Simulation summary

When Ca4P6N12S [No. 217] is calculated with r2SCAN (remark: signs depend on the cell's orientation), the Pockels coefficient (r41) is 0.86 pm/V. We ran r2SCAN on Pu(PO4)F [No. 62] and found that its volume is 13.5 Å³ per atom. We ran r2SCAN on TiNi4Cu3 [I4/mmm] and found that its formation energy is -0.14 eV per atom. When Sc3TiNi4 [No. 123] is calculated with r2SCAN, the mean Bader basin volume (Sc) is 10.9 Å³, the mean Bader basin volume (Ti) is 10.1 Å³ and the mean Bader basin volume (Ni) is 19.4 Å³. We ran r2SCAN on Ag6GeO4(SeO4) [No. 141] and found that its resistivity times mean free path along worst axis is 784 ×10⁻¹⁶ Ω m². We ran r2SCAN+U on GaGeMoO6 [No. 102] (calculated at 300 K) and found that its cubic forces at classical thermal displacements percent of harmonic is 12, its four phonon percent of heat carrying phonons scattering is 3 and its tunnelling percent of conductivity is 4. When a vacant Se site in 2H-ZnSe (at the chemical potential limit most favorable to the defect) is calculated with r2SCAN with HSE06 band edges, the formation energy with Fermi level at valence band top (charge +2) is -0.42 eV and the formation energy with Fermi level at valence band top (charge 0) is 2.24 eV. When NiS2O6F2 [No. 147] is calculated with r2SCAN+U, the barrier to sliding is 1.75 meV/Å² and the barrier to sliding, at the harder gap if there are two is 1.75 meV/Å². When ferroelectric LiTaO3 [No. 161] (calculated at 600 K) is calculated with r2SCAN, the frequency below which heat is carried (50%) is 81 cm-1 and the frequency below which heat is carried (90%) is 238 cm-1. We ran r2SCAN+rVV10 shifted to the HSE06 gap on SrYbI4 [No. 10] and found that its refractive index at 589 nm (perpendicular to the bc plane) is 1.87, its refractive index at 589 nm (along c) is 1.93 and its refractive index at 589 nm (along b) is 1.93. We ran r2SCAN on Y4Al5Si6 [No. 36] and found that its electrons per atom (filled shells, Y 4d) is 2.3, its band centre from the Fermi level (filled shells, Y 4d) is -2.80 eV, its electrons per atom (filled shells, Al 3p) is 2.0, its band centre from the Fermi level (filled shells, Al 3p) is -4.88 eV, its electrons per atom (filled shells, Si 3p) is 3.1 and its band centre from the Fermi level (filled shells, Si 3p) is -3.50 eV. We ran HSE06 with spin–orbit coupling on BaAg2SiTe3Se [No. 1] and found that its undoped Seebeck coefficient (third, 300 K) is -79 μV/K, its undoped Seebeck coefficient (third, 600 K) is -54 μV/K and its undoped Seebeck coefficient (third, 900 K) is -40 μV/K. We ran HSE06 on Zn2BeO3 [No. 44] and found that its electronic permittivity is 3.51, its refractive index is 1.87, its birefringence is 0.023, its reflectance below the gap is 0.092 and its electronic polarisability is 6.46 Å³ per formula unit. When SnSeS [No. 14] is calculated with r2SCAN+rVV10, the volume is 29.3 Å³ per atom. We ran r2SCAN+rVV10 on ZrCl3 [No. 12] (calculated at 300 K) and found that its lattice thermal conductivity (a) is 2.6 W/(m K), its lattice thermal conductivity (b) is 3.2 W/(m K) and its lattice thermal conductivity (c) is 0.83 W/(m K). When the (001) facet of FeCr2Se4 [No. 12] (outermost layer Se, subsurface Cr, from the bulk band edges) is calculated with r2SCAN, the surface ionization energy is 5.35 eV. When Ru6Al4SiGe [No. 12] (+1% strain applied along the [100] axis) is calculated with TPSS, the density of states within about 0.4 eV of the Fermi level is 0.575 states/eV per atom, the energy relative to the unstrained cell is 1.285 meV/atom and the uniaxial stress, positive in tension is 3.145 GPa. When SrY2Te4 [No. 10] is calculated with HSE06, the electronic permittivity is 6.51, the refractive index is 2.55, the birefringence is 0.296, the reflectance below the gap is 0.191 and the electronic polarisability is 39.3 Å³ per formula unit. When crystalline Nb3TiN4 on amorphous HfSiO4 with 7 O/nm² between them is calculated with r2SCAN with HSE06 band edges (remark: a learned potential made the glass; doubtful), the hole barrier is 2.676 eV. When BeCd2ZnS4 [No. 160] is calculated with r2SCAN, the volume is 21.1 Å³ per atom. When Ni2SnP [No. 62] is calculated with r2SCAN, the unscreened plasma energy of free electrons is 4.54 eV, the least unscreened plasma energy over polarisations is 3.23 eV, the lowest plasmon is 18.65 eV, the plasmonic quality −ε1/ε2 at 633 nm is 0.20, the sunlight absorbed by an opaque piece is 39 % and the daylight through a 10 nm film is 25 %. We ran LDA on Ta3WAs4 [P-1] (remark: doubtful: it includes the strain energy of another functional's geometry) and found that its energy relative to the Cc order is 3.087 meV/atom. We ran HSE06 with spin–orbit coupling on GaAs/GaP on GaAs0.125P0.875(110) and found that its electron barrier from the first layer into the second is 0.222 eV, its hole barrier from the first layer into the second is 0.748 eV, its calculated first layer's gap is 1.23 eV and its calculated second layer's gap is 2.20 eV. When a Sb antisite on the Al site in Ga2AlSb3 [No. 119] (at the chemical potential limit most favorable to the defect) is calculated with r2SCAN+rVV10 with HSE06 band edges, the formation energy with Fermi level at valence band top (charge -4) is 7.33 eV. We ran r2SCAN on Ba3In2(PO4)4 [P21/c] and found that its formation energy is -2.74 eV per atom. We ran r2SCAN on amorphous W3Zr2 (remark: a learned potential made the glass) and found that its density is 12.8 g/cm³. We ran r2SCAN on Fr3K(SeO3)2 [No. 164] and found that its energy above hull is 0.0 meV/atom, its density is 5.45 g/cm³ and its formation energy with spin-orbit coupling is -1.556 eV/atom. When the (10-11) facet of MoRu3 [No. 194] (outermost layer 2 Ru, subsurface MoRu) is calculated with r2SCAN, the outer atoms move out from slab middle (Ru) is -0.14 Å. When RbInThCl6 [No. 163] is calculated with r2SCAN+rVV10, the electron density of states mass is 1.6 m_e, the effective density of conduction states at 300 K is 5.3e+19 per cm³, the distance to the next conduction band is 0.15 eV, the hole mass is 1.3 m_e, the hole density of states mass is 1.2 m_e and the effective density of valence states at 300 K is 3.2e+19 per cm³. When electrons in double perovskite Cs2NaYCl6 is calculated with HSE06 with spin–orbit coupling, the highest power factor over relaxation time (300 K) is 16 ×10¹⁰ W/(m K² s), the highest power factor over relaxation time (600 K) is 32 ×10¹⁰ W/(m K² s) and the highest power factor over relaxation time (900 K) is 37 ×10¹⁰ W/(m K² s). We ran r2SCAN on Ga3AlN4 [P-43m] and found that its Frohlich coupling (hole) is 1.2 and its Frohlich coupling (electron) is 0.50. When Y2O2(CO3) [No. 15] is calculated with G0W0@r2SCAN, the calculated band gap by G0W0 is 7.05 eV.